formula, space group, system, method, work function [eV]
Sc2Pd4ZnIn intermetallic, "R-3m, #166", "(10-10) surface, t_film = 3.9 Å", DFT (PBEsol), 3.8
Mg8Ag6Sn intermetallic, -, "(10-11) slab, ~13 Å thick, indexed on the ordered crystal's axes, outermost Ag replaced by Li", hybrid DFT (HSE06), 3.6
hafnium gallium nitride Hf2GaN, "P63/mmc, #194", (10-10) surface, DFT (r2SCAN), 3.7
TaMn intermetallic, "P4/nmm, #129", (101) surface, DFT (r2SCAN), 4.2
ordered HfSe0.75Te1.25, -, two-dimensional crystal, DFT (PBEsol), 4.8
Ba2PdP3, P21/c, "(010) surface, ending in P over PdP2", r2SCAN+rVV10, 4.0
nickel germanide NiGe, "P63/mmc, #194", "(0001) surface, Ni termination above Ge", DFT (r2SCAN), 4.5
titanium nickel phosphide Ti3Ni4P4, "Pm, #6", "(001) surface, a half layer of P termination above Ti", DFT (r2SCAN), 5.0